| crystal | space group | theory | energy above the convex hull [meV/atom] | atomisation energy per atom [eV per atom] | mass density [g/cm³] |
|---|---|---|---|---|---|
| rhombohedral lanthanum indium oxide | R-3c, No. 167 | DFT (r2SCAN) | 40 | 5.73 | 7.12 |